rev-vdW-DF2 run on HgPt3Al8 [Pm-3m] (remark: without LO-TO splitting) finished: top optical phonon = 325 cm⁻¹
r2SCAN+rVV10 run on CdCa2Sb2 [Pnma, No. 62] (remark: without LO-TO splitting) finished: top optical phonon = 236 cm⁻¹
r2SCAN run on PtLaSr2O6 [P21/c, No. 14] (remark: without LO-TO splitting) finished: top optical phonon = 693 cm⁻¹
PBEsol run on Hf3SnO8 [Immm, No. 71] (remark: without LO-TO splitting) finished: top optical phonon = 775 cm⁻¹
PBEsol run on Ga3Zn4AgY2 [P-4m2, No. 115] (remark: without LO-TO splitting) finished: top optical phonon = 264 cm⁻¹
PET-OMAD-S (machine-learned potential) run on ZnPbTe2 [P4/mmm] (remark: without LO-TO splitting) finished: top optical phonon = 115 cm⁻¹
r2SCAN run on ordered Ge0.2Si0.8C [I-4m2, No. 119] (remark: without LO-TO splitting) finished: top optical phonon = 929 cm⁻¹
r2SCAN run on TmLiKF5 [P21/c, No. 14] (remark: without LO-TO splitting) finished: top optical phonon = 583 cm⁻¹